Compound  Theory  Remark  Result
I-42d AgInS2(103) on I-42d AgGaSe2(103), fit 4  r2SCAN+rVV10  not checked against measurements  valence offset (film less substrate) -0.24 eV; conduction offset (film less substrate) -0.26 eV
cubic BeS(110) covered by ferroelectric orthorhombic ZrO2(100)  r2SCAN+rVV10 with HSE06 band edges  -  valence offset (film less substrate) -1.99 eV; conduction offset (film less substrate) -0.563 eV
cubic BAs(110) covered by monoclinic HgCdO2(100)  r2SCAN+rVV10 with HSE06 band edges  -  valence offset (film less substrate) -1.14 eV; conduction offset (film less substrate) -1.04 eV
rhombohedral Cs2O(0001) covered by orthorhombic Ag2GeS3(100)  r2SCAN+rVV10 with HSE06 band edges  -  valence offset (film less substrate) -1.20 eV; conduction offset (film less substrate) -1.84 eV
orthorhombic SrBi2Ta2O9(100) covered by orthorhombic Sr3Sn2O7(100)  r2SCAN+rVV10 with HSE06 band edges  -  valence offset (film less substrate) 0.09 eV; conduction offset (film less substrate) 0.49 eV
R-3m NaErS2(10-14) on P-4m2 Ga2AsP(100) [zincblende (110)], fit 2  r2SCAN+rVV10 with HSE06 band edges  4f levels left out  valence offset (film less substrate) -1.97 eV; conduction offset (film less substrate) -0.588 eV
tetragonal HgCdTe2(001) [zincblende (100)] covered by monoclinic HfO2(11-1)  r2SCAN+rVV10 with HSE06 band edges  -  valence offset (film less substrate) -2.93 eV; conduction offset (film less substrate) 2.31 eV
orthorhombic SrZrO3(010) covered by tetragonal PbClF(001)  r2SCAN+rVV10 with HSE06 band edges  -  valence offset (film less substrate) -1.24 eV
tetragonal CuBSe2(110) covered by rock-salt NdN(100)  r2SCAN+rVV10 with HSE06 band edges  4f levels left out  valence offset (film less substrate) 1.14 eV; conduction offset (film less substrate) -0.708 eV
orthorhombic BaPdS2(010) covered by cubic Bi4Si3O12(110)  r2SCAN+rVV10 with HSE06 band edges  -  valence offset (film less substrate) -2.41 eV
tetragonal Sr4As2O(110) covered by cubic InAs(100)  r2SCAN+rVV10 with HSE06 band edges  -  valence offset (film less substrate) 0.31 eV; conduction offset (film less substrate) -1.14 eV
tetragonal CuInSe2(101) covered by rhombohedral ZnPtF6(01-12)  r2SCAN+rVV10 with HSE06 band edges  -  valence offset (film less substrate) -3.02 eV; conduction offset (film less substrate) 0.506 eV
rhombohedral GaF3(0001) covered by trigonal CaMg2Sb2(0001)  r2SCAN+rVV10 with HSE06 band edges  -  valence offset (film less substrate) 7.21 eV; conduction offset (film less substrate) 0.621 eV
tetragonal CuGaSe2(110) covered by orthorhombic SrSnO3(001)  r2SCAN+rVV10 with HSE06 band edges  -  valence offset (film less substrate) -2.92 eV; conduction offset (film less substrate) -0.709 eV
rhombohedral RbYS2(10-14) covered by orthorhombic Rb2ZnCl4(010)  r2SCAN+rVV10 with HSE06 band edges  -  valence offset (film less substrate) -2.81 eV; conduction offset (film less substrate) -0.07 eV
F-43m ZnTe(110) on Ama2 Sr2SnS4(100)  r2SCAN+rVV10 with HSE06 band edges  -  valence offset (film less substrate) 1.28 eV; conduction offset (film less substrate) -0.271 eV
monoclinic InGa3N4(010) [wurtzite (11-20)] covered by cubic GaP(100)  r2SCAN+rVV10 with HSE06 band edges  -  valence offset (film less substrate) 0.60 eV; conduction offset (film less substrate) 0.63 eV
I41/amd TbPO4(100) on P63/mmc GaS(0001)  r2SCAN+rVV10 with HSE06 band edges  4f levels left out  valence offset (film less substrate) -2.45 eV; conduction offset (film less substrate) 3.18 eV
Fd-3m La2Zr2O7(110) on I-42d CuAlTe2(110)  r2SCAN+rVV10 with HSE06 band edges  -  valence offset (film less substrate) -2.40 eV; conduction offset (film less substrate) 1.04 eV
trigonal HfS2(0001) covered by hexagonal InN(0001)A  r2SCAN+rVV10 with HSE06 band edges  -  valence offset (film less substrate) -0.324 eV; conduction offset (film less substrate) -1.49 eV
fluorite CaF2(110) covered by zinc-blende AlSb(110)  r2SCAN+rVV10 with HSE06 band edges  -  valence offset (film less substrate) 5.62 eV; conduction offset (film less substrate) -2.31 eV
monoclinic As2Se3(010) covered by hexagonal WSe2(0001)  r2SCAN+rVV10 with HSE06 band edges  -  valence offset (film less substrate) 0.49 eV; conduction offset (film less substrate) -0.06 eV
thortveitite-type In2Si2O7(110) covered by cubic AgBr(100)  r2SCAN+rVV10 with HSE06 band edges  -  valence offset (film less substrate) 2.35 eV; conduction offset (film less substrate) -0.49 eV
cubic InAs(110) covered by tetragonal GeO2(110)  r2SCAN+rVV10 with HSE06 band edges  -  valence offset (film less substrate) -2.78 eV; conduction offset (film less substrate) 0.678 eV